## TlTaS3 (Pnma), temperature: 600, bands: hse06, carriers: electrons, doping: 19
AMSET without the carriers' screening of phonons (r²SCAN's bands fitted to HSE06's, with spin-orbit coupling) results
μ_e (AMSET, 600 K): 4 cm²/(V s)
AMSET electron mobility along the second-best axis at 600 K: 1 cm²/(V s)
fraction of electron scattering due to polar phonons in the pure crystal at 600 K: 97 %
intrinsic electron–polar-phonon scattering rate at 600 K: 476.5 per ps
μ_e (n = 10¹⁹ cm⁻³, 600 K, AMSET): 4 cm²/(V s)
AMSET n-type conductivity at 600 K for n = 10¹⁹ cm⁻³: 6 S/cm